According to DFT (PBEsol), Bi3 Li4 Sb1 Sr4 [No. 107] (uniaxial strain ε = +1.5% along [100]) has a computed direct gap Eg,dir of 0.625 eV.
At the r2SCAN meta-GGA level, Lu2Te4O11 [C2/c] shows an incompressibility K of 59.2 GPa.
At the HSE06 with spin–orbit coupling level, holes in GeSi2S6 [C2/c] shows a peak relaxation-time-normalized power factor at 300 K of 6.0 ×10¹⁰ W/(m K² s), a peak relaxation-time-normalized power factor at 600 K of 13 ×10¹⁰ W/(m K² s) and a peak relaxation-time-normalized power factor at 900 K of 17 ×10¹⁰ W/(m K² s).
At the r2SCAN+rVV10 level, Bi1 In1 La1 Sn1 [No. 47] shows a plasma energy of 6.55 eV, an rms Fermi velocity ⟨v_F²⟩^(1/2) of 9.97 ×10⁵ m/s, a ρ0 × λ of 12.1 ×10⁻¹⁶ Ω m², a lowest plasma frequency ωp of 5.34 eV, an ωp,max of 7.46 eV and a best-axis ρλ of 9.45 ×10⁻¹⁶ Ω m².
According to r2SCAN meta-GGA, MgNbRu2 [P4/mmm] has a cell volume per atom of 15.4 A^3/atom.
According to r2SCAN meta-GGA, B2 C1 Ni2 Th1 [No. 139] (remark: metallic, and in good metals electrons carry most of the heat) has a Wiedemann–Franz estimate of κe at T = 300 K of 27 W/m-K, a B/G of 2.80, a longitudinal sound velocity vL of 5.67 km/s, a vt of 2.79 km/s, a mean acoustic wave velocity of 3.13 km/s, a Debye characteristic temperature of 414 K and a minimum lattice thermal conductivity κ_min of 1.2 W/m-K.
At the r2SCAN meta-GGA level, C1 Fe1 Mg1 Y2 [No. 123] shows a bulk modulus B0 of 81 GPa.
According to r2SCAN+rVV10, Ga2 Ru1 [No. 70] (at the lattice parameters of RuAl₂) has a computed band gap Eg of 0.18 eV. Measurements on unstrained Ga2 Ru1 (Fddd) find a band gap of 0.42 eV (thermal gap).